Simulation summary

AgCu4Pd3 [Im-3m] | r2SCAN | Cu d-band centre (occupied states only): -2.15 eV